First-principles data

HISS run on Rh2AgZn3 (P4/mmm), (110) surface, 8.6 Å film finished: near-Fermi-level density of states (DOS, window half-width ≈ 0.2 eV) = 0.301 states/eV per atom